DFT (r2SCAN) gives a neutral Se vacancy (site 3 of 6) in TaW3S2Se6 [Pm] (24-atom cell) (remark: doubtful: the average over energy may be far from the value at the Fermi level itself, and can even change the other way) a D(E) averaged from about 0.4 eV below to about 0.4 eV above EF of 0.147 states/eV per atom. Boltzmann equation in r2SCAN predicts that CuIn2AsTe2 [#119] (remark: without scattering by electrons) has a ratio of κL in the most conductive direction to that in the least conductive at room temperature (Boltzmann transport, r²SCAN) of 1.44, a worst-direction phonon thermal conductivity kph at room temperature (Boltzmann transport, r2SCAN) of 6.75 W/m·K and an isotropic average of the lattice thermal conductivity tensor at room temperature (Boltzmann transport, r2SCAN meta-GGA) of 8.75 W/m·K. r2SCAN+U gives Cu2SiO4 [#70] a V/N of 10.6 Å³ per atom. optPBE-vdW predicts that CaAuF5 [#2] has a calculated minimum vertical band gap of 2.153 eV. r2SCAN+DMFT at 600 K with a fixed double counting gives Fe8Al3 [#166] a magnetic-ion PDOS normalized to the total DOS at the poorer DMFT gap edge (0 when the gap is absent or determined by a wide band) of 0.00 %. r2SCAN+SOC gives Sr2Ca2Bi2O [#139] (remark: The undoped crystal's own electrons and holes change the coefficient by 10 μV/K or more up to 10¹⁸ per cm³ at 900 K, and the second set's often at heavier doping and lower temperature too. Those values hang on the gap, and on giving electrons and holes the same relaxation time. r2SCAN usually makes a gap too narrow. HSE06 gives these bands a gap of 0.75 eV) a S (undoped, τ ∝ 1/DOS, 300 K) of -326 μV/K, a S (undoped, τ ∝ 1/DOS, 600 K) of -241 μV/K and a S (undoped, τ ∝ 1/DOS, 900 K) of -179 μV/K. DFT (r2SCAN) predicts that Rb2SCl4I2 [#139] has a directionally averaged hole effective mass (harmonic mean) of 0.253 m_e. r2SCAN+rVV10 gives InTe2 [#12] a density of states at the Fermi level of 0.063 per eV per atom. DFT (r2SCAN) gives Zr2AlIn [I4/mmm] (on the lattice of Zr2ZnIn) a mean nearest-neighbour distance of 3.036 Å and a mean distance between the aluminum site and the 12 closest atoms of 3.058 Å. r2SCAN+rVV10 predicts that K2SnSe3 [#2] (at 300 K) has a frequency ω at which the normalized cumulative κL reaches 50% of 24 cm-1 and a frequency ω at which the normalized cumulative κL reaches 90% of 79 cm-1. r2SCAN+rVV10 predicts that a neutral Ag-site vacancy in CsAgNpS3 [#63] (Ag-rich) has an E_form of 1.29 eV. MACE-MPA-0 (machine-learned potential) gives Zn5InTe [#123] a heat of formation of 0.08 eV/atom. DFT (r2SCAN) gives Hf6ON [#148] an ε2^inter(3 eV) of 15 and an ε2^inter(5 eV) of 6.4. HSE03 predicts that HgLaScCd [#216] has a bulk modulus K of 61 GPa. r2SCAN+U+rVV10 shifted to the HSE06 gap gives Fe2PdBr8 [#12] a refractive index along the b axis at 589 nm of 2.18, a refractive index at 589 nm at 29° to the c axis of 2.25 and a principal refractive index at 589 nm (33° from a) of 2.47. DFT (r2SCAN) gives Ni3Se8 [#148] a stiffness matrix element C15 of -0.8 GPa.